DFT results

r²SCAN predicts that TaWNbRu [#216] has a conventional cell volume of 257.9 Å³, a number of atoms in the cell of 16 and a volume per atom of 16.12 Å³. r²SCAN predicts that NdThCo4 [#47] has a unit cell volume of 112.7 Å³ and a number of atoms in the cell of 6. r²SCAN predicts that Mo2CuAl3 [P63/mmc] has a unit cell volume (12 atoms) of 167.8 Å³. r²SCAN predicts that Ca3NiSn4 [#59] has a cell volume V of 418.2 Å³ and a number of atoms in the cell of 16. r²SCAN gives La2Sn2O7 pyrochlore a unit cell volume (88 atoms) of 1235 Å³. PET-MAD-S 1.6 (machine-learned potential) predicts that LaRhSi3 [#107] has a volume of the conventional unit cell of 178.5 Å³ and a number of formula units Z of 2. r²SCAN gives Co3SnSi [#187] a conventional cell volume of 68.05 Å³ and a number of formula units Z of 1. r²SCAN gives AgAu4 [#87] a volume of the unit cell (10 atoms) of 174.8 Å³. r²SCAN gives NaB2CN [#57] a unit cell volume (Z = 4) of 211.0 Å³. CHGNet 0.3.0 (machine-learned potential) predicts that Sr2Bi2O7 [Imma] has a volume of the unit cell (44 atoms) of 693.5 Å³. PET-OMat-S (machine-learned potential) gives Ba6ScPbO2 [#139] a cell volume V (20 atoms) of 700.3 Å³. r²SCAN gives Sr3In9Sn2 [#71] a unit cell volume (28 atoms) of 810.3 Å³ and a volume per atom of 28.94 Å³. PBEsol predicts that Zr7Nb2N10 [#194] has a volume of the unit cell of 441.9 Å³ and a number of atoms in the cell of 38. MACE-MPA-0 (machine-learned potential) predicts that Li2SrSnTe2Se2 [#42] has a unit-cell volume of 932.1 Å³ and a number of formula units Z of 4. PBEsol gives FeSi-type CrSi a cell volume (Z = 4) of 94.08 Å³. rev-vdW-DF2 predicts that Mn2CN2O2 [#12] has a unit cell volume (Z = 2) of 143.3 Å³. PET-OMat-S (machine-learned potential) predicts that Hg2STe [#115] has a unit-cell volume of 127.1 Å³, a number of formula units Z of 1 and a volume per atom of 31.77 Å³. LDA gives ZrCrN [#129] a cell volume of 70.04 Å³ and a number of atoms in the cell of 6. PBEsol gives Rb2CdSnIBr5 [#47] a cell volume V (10 atoms) of 364.5 Å³ and a volume per atom of 36.45 Å³. r²SCAN gives Sc3Mg3CuGe2 [#189] a volume of the unit cell of 170.5 Å³, a number of formula units Z of 1 and a volume per atom of 18.94 Å³. rVV10 gives Zr2S3Te [P3m1] a cell volume V of 150.3 Å³, a number of formula units Z of 1 and a volume per atom of 25.05 Å³. r2SCAN+rVV10 gives Tl3InO3 [P21/m] a unit cell volume (Z = 2) of 261.2 Å³. r2SCAN+rVV10 gives GeS [#129] a conventional cell volume (Z = 2) of 82.47 Å³ and a volume per atom of 20.62 Å³. PET-OMat-S (machine-learned potential) predicts that BiRuO3 [#161] has a unit cell volume (hexagonal axes, 30 atoms) of 371.0 Å³. SevenNet-0+D3(BJ) (machine-learned potential) predicts that CdSbO2F [#11] has a cell volume V (Z = 2) of 157.0 Å³. PBE predicts that CuPO3 [R3] has a unit cell volume (hexagonal axes, Z = 9) of 1716 Å³. r²SCAN gives SrAg2SnF8 [P2/m] a unit cell volume (12 atoms) of 181.0 Å³. r²SCAN predicts that Ba6IrPdAu2 [#146] has a unit cell volume (hexagonal axes) of 1232 Å³, a number of atoms in the cell of 30 and a volume per atom of 41.06 Å³. PBEsol gives Mg2LaWO6 [#146] a unit-cell volume (hexagonal axes, 30 atoms) of 349.8 Å³. r²SCAN predicts that ZrTa2Nb3 [#123] has a unit-cell volume (Z = 1) of 112.9 Å³. r2SCAN+rVV10 predicts that YFe2SiP [#107] has a unit cell volume of 140.2 Å³, a number of formula units Z of 2 and a volume per atom of 14.02 Å³. r²SCAN gives InTaO4 [#36] a volume of the conventional unit cell of 311.3 Å³ and a number of formula units Z of 4.